compound & functional & cell volume (12 atoms) [Å³] \\
\hline
half-Heusler MgCuBi & PBE & 271.4 \\